Computed values

Calculations on BiZnSbO in P4/nmm with r²SCAN yield a volume of the unit cell (Z = 2) of 163.9 Å³.